TiCo in P-6m2; r²SCAN+rVV10; cell volume 26.46 Å³; number of formula units Z 1
silicon dioxide (SiO$_2$) in P2$_1$3, no. 198; r2SCAN; unit cell volume (24 atoms) 357.1 Å³
rock-salt SnTe in Fm-3m; PET-OMat-S (machine-learned potential); volume of the conventional unit cell 262.7 Å³; number of formula units Z 4
As2 Ca1 In4 Sb2 Sr1 in P-3m1, no. 164; HSE06+D3; volume of the conventional unit cell 287.3 Å³; number of formula units Z 1; volume per atom 28.73 Å³
Hf1 Mg5 in P2/m, no. 10; PBEsol; unit cell volume 130.0 Å³; number of atoms in the cell 6; volume per atom 21.67 Å³
As1 Nb1 P1 in Cm, no. 8; LDA; unit-cell volume (Z = 4) 196.2 Å³; volume per atom 16.35 Å³
Bi2 Ca2 Cd1 in Cmc2$_1$, no. 36; PET-OMAD-S (machine-learned potential); unit cell volume (20 atoms) 599.7 Å³
Be13 C5 N2 in I-4m2, no. 119; r2SCAN; unit cell volume (40 atoms) 270.8 Å³